Mn2SnTe4 (Pnma, orthorhombic) / r²SCAN+rVV10 / DOS at E_F 0.060 per eV per atom
SmZnTl (P63/mmc) / r2SCAN / DOS at E_F 0.42 per eV per atom
In2Nb13 (P-1, triclinic) / r2SCAN / DOS at E_F 0.94 per eV per atom
CuNi2O4 (Fd-3m, cubic) / r²SCAN+U / DOS at E_F 0.63 per eV per atom
La3Pt4Si4 (Immm, orthorhombic) / r2SCAN / DOS at E_F 0.59 per eV per atom
Y6Ag2S (P21/c) / r2SCAN / DOS at E_F 0.80 per eV per atom
AgAu8Ge2 (C2/m, monoclinic) / r2SCAN / DOS at E_F 0.30 per eV per atom
Ba3In2O9Os (Immm, orthorhombic) / r2SCAN / DOS at E_F 0.34 per eV per atom
NiCu2Au (P4/mmm) / r2SCAN / DOS at E_F 0.36 per eV per atom
AlCRu2Y (Cmcm, orthorhombic) / r2SCAN / DOS at E_F 0.82 per eV per atom
Ga8In3 (Immm, orthorhombic) / r2SCAN / DOS at E_F 0.35 per eV per atom
AlScTa (P4/nmm, tetragonal) / r2SCAN / DOS at E_F 0.50 per eV per atom
Cr4PdV5 (P4/mmm, tetragonal) / r2SCAN / DOS at E_F 0.86 per eV per atom
As6Ca3Hf2Y (C2/m, monoclinic) / r2SCAN / DOS at E_F 0.22 per eV per atom
AgBa2Sb2 (C2/m, monoclinic) / r²SCAN+rVV10 / DOS at E_F 0.013 per eV per atom
AuSn2Se4 (Cc) / r²SCAN+rVV10 / DOS at E_F 0.24 per eV per atom